First-principles data

r2SCAN+U gives ludwigite-type Ni$_2$AlO$_2$(BO$_3$) a unit cell volume (Z = 4) of 320.8 Å³.
r2SCAN meta-GGA gives tetragonal Cu$_2$Al$_3$ intermetallic (space group I4/mmm, No. 139) a cell volume V (Z = 2) of 137.3 Å³.
r2SCAN meta-GGA gives tetragonal Zr$_2$AgAl intermetallic (space group P4/mmm, No. 123) a volume of the conventional unit cell (Z = 1) of 77.41 Å³ and a volume per atom of 19.35 Å³.
BLYP predicts that alpha-bismuth orthotantalate has a cell volume V of 358.3 Å³ and a number of atoms in the cell of 24.
PET-OMat-S (machine-learned potential) predicts that monoclinic titanium tantalum chromium nitride (Ti$_2$TaCrN$_3$) (space group C2/m, No. 12) has a cell volume V of 149.1 Å³ and a number of atoms in the cell of 14.
LAK gives trigonal strontium cadmium oxide (SrCd$_2$O$_3$) (space group P$\bar{3}$m1, No. 164) a unit cell volume of 89.35 Å³ and a number of formula units Z of 1.
HSE06 hybrid DFT gives tetragonal NaLiCuPS$_4$ (space group I$\bar{4}$, No. 82) a unit cell volume (16 atoms) of 317.6 Å³ and a volume per atom of 19.85 Å³.
rVV10 gives β-germanium disulphide a unit cell volume (Z = 16) of 1251 Å³ and a volume per atom of 26.06 Å³.
rev-vdW-DF2 predicts that trigonal Bi$_4$As$_2$Se$_3$ (space group P$\bar{3}$m1, No. 164) has a cell volume of 253.4 Å³ and a number of atoms in the cell of 9.
HSE06 hybrid DFT gives orthorhombic strontium tin hydride (Sr$_3$SnH$_2$) (space group Cmcm, No. 63) a volume of the unit cell (Z = 4) of 649.9 Å³.
mBEEF predicts that B5N3PAs (space group Imm2) has a unit cell volume of 165.5 Å³, a number of atoms in the cell of 20 and a volume per atom of 8.273 Å³.
AM05 gives trigonal lead mercury selenide (Pb$_2$HgSe$_3$) (space group P$\bar{3}$m1, No. 164) a unit cell volume of 160.2 Å³ and a number of formula units Z of 1.
r2SCAN+rVV10 gives Ac₂NTeF (space group I-4m2, no. 119) a unit cell volume (10 atoms) of 247.4 Å³.
r2SCAN+rVV10 gives rhombohedral calcium chromium nitride (Ca$_3$CrN$_3$) (space group R$\bar{3}$, No. 148) a unit-cell volume (hexagonal axes) of 636.3 Å³, a number of formula units Z of 6 and a volume per atom of 15.15 Å³.
r2SCAN+U gives monoclinic sodium copper nickel oxide (Na$_4$CuNi$_3$O$_8$) (space group C2/m, No. 12) a volume of the conventional unit cell (32 atoms) of 315.5 Å³.
rev-vdW-DF2 gives rhombohedral indium(II) sulfide (space group R$\bar{3}$m, No. 166) a conventional cell volume (hexagonal axes) of 321.0 Å³ and a number of atoms in the cell of 12.